## Ti2NbMo3 in Imma
r2SCAN results
interband ε2 (3 eV): 19
interband ε2 (5 eV): 15

## Pd7YGe2 in I4/mmm, tetragonal
r2SCAN results
interband ε2 (0.5 eV): 54
interband ε2 (0.75 eV): 34
interband ε2 (1 eV): 18
interband ε2 (1.25 eV): 15
interband ε2 (1.5 eV): 20
interband ε2 (2 eV): 24

## ZnCoMo in I4mm, tetragonal
r2SCAN results
interband ε2 (0.5 eV): 34
interband ε2 (0.75 eV): 39
interband ε2 (1 eV): 27
interband ε2 (1.25 eV): 27
interband ε2 (1.5 eV): 27
interband ε2 (2 eV): 31

## Bi2Zr4AsP in P-3m1, trigonal
r2SCAN results
interband ε2 (0.5 eV): 57
interband ε2 (0.75 eV): 42
interband ε2 (1 eV): 33
interband ε2 (1.25 eV): 26
interband ε2 (1.5 eV): 21
interband ε2 (2 eV): 17

## Ir2WV in Cmmm, orthorhombic
r2SCAN results
interband ε2 (3 eV): 28
interband ε2 (5 eV): 12

## TaMn in Pm-3m
r2SCAN results
interband ε2 (0.5 eV): 0.45
interband ε2 (0.75 eV): 1.3
interband ε2 (1 eV): 4.2
interband ε2 (1.25 eV): 18
interband ε2 (1.5 eV): 26
interband ε2 (2 eV): 35

## Al9TiSc2 in P4/mmm, tetragonal
r2SCAN results
interband ε2 (3 eV): 20
interband ε2 (5 eV): 13

## ZrNbAu in P4/nmm
r2SCAN results
interband ε2 (0.5 eV): 45
interband ε2 (0.75 eV): 37
interband ε2 (1 eV): 26
interband ε2 (1.25 eV): 24
interband ε2 (1.5 eV): 25
interband ε2 (2 eV): 20

## IrMgAs in Pnma, orthorhombic
r2SCAN results
interband ε2 (3 eV): 12
interband ε2 (5 eV): 9.2

## Ag5ZnGa8 in I-4
r2SCAN results
interband ε2 (3 eV): 9.0
interband ε2 (5 eV): 3.3

## Cu5Si in P4/mmm
r2SCAN results
interband ε2 (0.5 eV): 117
interband ε2 (0.75 eV): 59
interband ε2 (1 eV): 29
interband ε2 (1.25 eV): 23
interband ε2 (1.5 eV): 17
interband ε2 (2 eV): 18

## Bi3Pd4Sr2 in Cmce, orthorhombic
r2SCAN results
interband ε2 (3 eV): 9.8
interband ε2 (5 eV): 7.9

## AlZn3Nb2 in R-3m, rhombohedral
r2SCAN results
interband ε2 (3 eV): 19
interband ε2 (5 eV): 8.4

## La2MgPd4Zn3 in P-4m2
r2SCAN results
interband ε2 (3 eV): 8.0
interband ε2 (5 eV): 4.4

## Al3Ba in Pmma, orthorhombic
r2SCAN results
interband ε2 (0.5 eV): 55
interband ε2 (0.75 eV): 36
interband ε2 (1 eV): 32
interband ε2 (1.25 eV): 30
interband ε2 (1.5 eV): 28
interband ε2 (2 eV): 25

## Ag2PtPd in P63/mmc, hexagonal
r2SCAN results
interband ε2 (0.5 eV): 34
interband ε2 (0.75 eV): 23
interband ε2 (1 eV): 25
interband ε2 (1.25 eV): 21
interband ε2 (1.5 eV): 19
interband ε2 (2 eV): 14

## GaBa2Si3 in Fmmm, orthorhombic
r2SCAN results
interband ε2 (3 eV): 11
interband ε2 (5 eV): 8.7

## ErRh2Ge2 in I4/mmm
r2SCAN results
interband ε2 (3 eV): 9.5
interband ε2 (5 eV): 7.9

## Ag3Ca in Pmmn, orthorhombic
r2SCAN results
interband ε2 (3 eV): 2.2
interband ε2 (5 eV): 4.7

## LaPdSi2 in Cmcm
r2SCAN results
interband ε2 (0.5 eV): 46
interband ε2 (0.75 eV): 29
interband ε2 (1 eV): 23
interband ε2 (1.25 eV): 20
interband ε2 (1.5 eV): 19
interband ε2 (2 eV): 15

## AlCuNiHf in P-6m2, hexagonal
r2SCAN results
interband ε2 (3 eV): 16
interband ε2 (5 eV): 10

## Sn2PdRh3La2 in P3m1, trigonal
r2SCAN results
interband ε2 (3 eV): 9.8
interband ε2 (5 eV): 8.2

## Pt8SrP2 in C2/m, monoclinic
r2SCAN results
interband ε2 (3 eV): 12
interband ε2 (5 eV): 6.5

## Bi3Rh4Sr2 in Cmce, orthorhombic
r2SCAN results
interband ε2 (0.5 eV): 65
interband ε2 (0.75 eV): 59
interband ε2 (1 eV): 38
interband ε2 (1.25 eV): 30
interband ε2 (1.5 eV): 20
interband ε2 (2 eV): 14

## Al3Pd2Co in P4/mmm, tetragonal
r2SCAN results
interband ε2 (3 eV): 9.6
interband ε2 (5 eV): 6.6

## RhRu5Y6 in Immm, orthorhombic
r2SCAN results
interband ε2 (0.5 eV): 31
interband ε2 (0.75 eV): 14
interband ε2 (1 eV): 11
interband ε2 (1.25 eV): 9.4
interband ε2 (1.5 eV): 9.9
interband ε2 (2 eV): 11

## VTi3 in Fm-3m, cubic
r2SCAN results
interband ε2 (0.5 eV): 32
interband ε2 (0.75 eV): 30
interband ε2 (1 eV): 40
interband ε2 (1.25 eV): 25
interband ε2 (1.5 eV): 23
interband ε2 (2 eV): 11

## Ag3Ca4Li in Pmm2, orthorhombic
r2SCAN results
interband ε2 (3 eV): 2.2
interband ε2 (5 eV): 2.5

## Sn2Zn2Sc in Cmcm, orthorhombic
r2SCAN results
interband ε2 (0.5 eV): 87
interband ε2 (0.75 eV): 60
interband ε2 (1 eV): 50
interband ε2 (1.25 eV): 44
interband ε2 (1.5 eV): 38
interband ε2 (2 eV): 33

## La4Sb2N2Se in C2/m, monoclinic
r²SCAN+rVV10 results
interband ε2 (3 eV): 8.9
interband ε2 (5 eV): 7.7

## Ag4Pd in C2/m, monoclinic
r2SCAN results
interband ε2 (0.5 eV): 10
interband ε2 (0.75 eV): 3.4
interband ε2 (1 eV): 2.1
interband ε2 (1.25 eV): 2.0
interband ε2 (1.5 eV): 3.7
interband ε2 (2 eV): 7.3

## V2LaGe2 in I4/mmm, tetragonal
r2SCAN results
interband ε2 (3 eV): 12
interband ε2 (5 eV): 9.5